Computed values

formula, symmetry, system, functional, result
trigonal Hf₂TiV₂Se₁₀, P-3m1, "neutral Li at an interstitial site, periodic cell with 45 atoms", PBEsol+DMFT, long-time d-shell moment in the paramagnet (maximum over sites) 1.213 μ_B; largest instantaneous d-shell moment m_inst 2.095 μ_B
monoclinic Pd₃Co₄Ni, Pm, -, PBEsol+DMFT, long-time d-shell moment in the paramagnet (maximum over sites) 1.695 μ_B; largest instantaneous d-shell moment m_inst 1.910 μ_B
triclinic Cr₄SbP₇, P1, under 5 GPa, PBEsol+DMFT, long-time d-shell moment in the paramagnet (maximum over sites) 0.223 μ_B; largest instantaneous d-shell moment m_inst 1.876 μ_B; quasiparticle mass enhancement 1/Z 1.190
monoclinic Ni₂CuAuS₈, C2/m, -, PBEsol+DMFT, long-time d-shell moment in the paramagnet (maximum over sites) 0.163 μ_B; largest instantaneous d-shell moment m_inst 1.114 μ_B; quasiparticle mass enhancement 1/Z 1.184
monoclinic FeAuSb₄, P2/m, (001) in-plane biaxial strain of -1.5%, PBEsol+DMFT, long-time d-shell moment in the paramagnet (maximum over sites) 0.386 μ_B; largest instantaneous d-shell moment m_inst 1.666 μ_B; quasiparticle mass enhancement 1/Z 1.328
InSnCrCl6, P3, +3% shear strain between [1-100] and [11-20], PBEsol+DMFT, long-time d-shell moment in the paramagnet (maximum over sites) 3.034 μ_B; largest instantaneous d-shell moment m_inst 3.194 μ_B
1T-VSe₂, P-3m1, (0001) in-plane biaxial strain of -1.6%, PBEsol+DMFT, long-time d-shell moment in the paramagnet (maximum over sites) 0.553 μ_B; largest instantaneous d-shell moment m_inst 1.913 μ_B; quasiparticle mass enhancement 1/Z 1.536
orthorhombic Rh₅Pt, Cmmm, -, PBEsol+DMFT, long-time d-shell moment in the paramagnet (maximum over sites) 0.146 μ_B; largest instantaneous d-shell moment m_inst 1.322 μ_B; quasiparticle mass enhancement 1/Z 1.210
monoclinic Ni₂BiSbAs₂, P2₁, fixed Pt₂BiSbAs₂ cell, PBEsol+DMFT, long-time d-shell moment in the paramagnet (maximum over sites) 0.046 μ_B; largest instantaneous d-shell moment m_inst 1.029 μ_B; quasiparticle mass enhancement 1/Z 1.140
monoclinic VFe₂Pt₂, C2/m, +1% axial strain in the [010] direction, PBEsol+DMFT, long-time d-shell moment in the paramagnet (maximum over sites) 1.729 μ_B; largest instantaneous d-shell moment m_inst 2.368 μ_B; quasiparticle mass enhancement 1/Z 2.997
tetragonal Sr₂FeIr₄Ge₃, P-4m2, -0.75% axial strain in the [110] direction, PBEsol+DMFT, long-time d-shell moment in the paramagnet (maximum over sites) 2.497 μ_B; largest instantaneous d-shell moment m_inst 2.733 μ_B
monoclinic La₅Nb₂O₁₂, C2/m, +1.5% axial strain in the [100] direction, PBEsol+DMFT, long-time d-shell moment in the paramagnet (maximum over sites) 0.199 μ_B; largest instantaneous d-shell moment m_inst 1.413 μ_B; quasiparticle mass enhancement 1/Z 1.317
hexagonal Ni₃N, P6₃22, -0.5% axial strain in the [1-100] direction, PBEsol+DMFT, long-time d-shell moment in the paramagnet (maximum over sites) 0.100 μ_B; largest instantaneous d-shell moment m_inst 1.073 μ_B; quasiparticle mass enhancement 1/Z 1.543
trigonal Co₂Pt₇, P-31m, -, PBEsol+DMFT, long-time d-shell moment in the paramagnet (maximum over sites) 1.617 μ_B; largest instantaneous d-shell moment m_inst 1.903 μ_B
Y2MnS4, Fd-3m, "+3% uniaxial strain along [001], other dimensions held", PBEsol+DMFT, long-time d-shell moment in the paramagnet (maximum over sites) 4.772 μ_B; largest instantaneous d-shell moment m_inst 4.796 μ_B
tetragonal Sc₂RuNi, P4/mmm, under 5 GPa, PBEsol+DMFT, long-time d-shell moment in the paramagnet (maximum over sites) 0.052 μ_B; largest instantaneous d-shell moment m_inst 1.421 μ_B; quasiparticle mass enhancement 1/Z 1.083
Fe3Cu4, R3, "+4.5% biaxial strain in the (10-10) plane, other dimensions held", PBEsol+DMFT, long-time d-shell moment in the paramagnet (maximum over sites) 2.270 μ_B; largest instantaneous d-shell moment m_inst 2.592 μ_B
tetragonal Co₃Pd₅, P4/mmm, (001) in-plane biaxial strain of +3%, PBEsol+DMFT, long-time d-shell moment in the paramagnet (maximum over sites) 1.879 μ_B; largest instantaneous d-shell moment m_inst 1.995 μ_B
cubic Co₃Ge, Pm-3m, -, PBEsol+DMFT, long-time d-shell moment in the paramagnet (maximum over sites) 0.690 μ_B; largest instantaneous d-shell moment m_inst 1.552 μ_B; quasiparticle mass enhancement 1/Z 2.214
orthorhombic MoPt₂Si₃, Pmc2₁, "Pt-site Mn (5-fold site), with 12.5% manganese", PBEsol+DMFT, long-time d-shell moment in the paramagnet (maximum over sites) 2.626 μ_B; largest instantaneous d-shell moment m_inst 2.946 μ_B
Nb2CoIrNi8, P-4m2, -, PBEsol+DMFT, long-time d-shell moment in the paramagnet (maximum over sites) 1.406 μ_B; largest instantaneous d-shell moment m_inst 1.778 μ_B; quasiparticle mass enhancement 1/Z 2.862
trigonal Cr₃NbTi₂N₆, P3m1, "neutral N-site vacancy (site 6 of 6), periodic cell with 48 atoms", PBEsol+DMFT, long-time d-shell moment in the paramagnet (maximum over sites) 2.685 μ_B; largest instantaneous d-shell moment m_inst 2.950 μ_B
hexagonal Zr₃Co₂In₃, P-62m, -, PBEsol+DMFT, long-time d-shell moment in the paramagnet (maximum over sites) 0.201 μ_B; largest instantaneous d-shell moment m_inst 1.468 μ_B; quasiparticle mass enhancement 1/Z 1.204
tetragonal Ti₅Co₄Pt, P4/mmm, -, PBEsol+DMFT, long-time d-shell moment in the paramagnet (maximum over sites) 0.369 μ_B; largest instantaneous d-shell moment m_inst 1.635 μ_B; quasiparticle mass enhancement 1/Z 1.469